First-principles data

orthorhombic Mg3Au2Ga2 [Cmmm, No. 65] was studied in r²SCAN, where its energy above hull equals 90 meV/atom, its cohesive energy equals 2.86 eV/atom, its states at Fermi level equals 0.30 per eV per atom, its unenhanced Sommerfeld coefficient equals 4.90 mJ/(mol K²), its density equals 8.05 g/cm³ and its formation energy with spin-orbit coupling equals -0.339 eV/atom.

hexagonal Ba4SrGaAl5 [P-6m2, No. 187] was studied in r²SCAN, where its energy above hull equals 20 meV/atom, its cohesive energy equals 3.11 eV/atom, its states at Fermi level equals 0.50 per eV per atom, its unenhanced Sommerfeld coefficient equals 13.0 mJ/(mol K²) and its density equals 4.05 g/cm³.

Within r²SCAN, trigonal Ni2Pt7 [P-31m, No. 162] is found to have an energy above hull of 0.0 meV/atom, a cohesive energy of 5.55 eV/atom, a states at Fermi level of 0.65 per eV per atom, an unenhanced Sommerfeld coefficient of 13.86 mJ/(mol K²), a density of 18.79 g/cm³ and a formation energy with spin-orbit coupling of -0.079 eV/atom.

orthorhombic Y3Cu2 [Cmmm, No. 65] was studied in r²SCAN, where its energy above hull equals 36 meV/atom, its cohesive energy equals 4.19 eV/atom, its states at Fermi level equals 0.82 per eV per atom, its unenhanced Sommerfeld coefficient equals 9.65 mJ/(mol K²) and its density equals 5.41 g/cm³.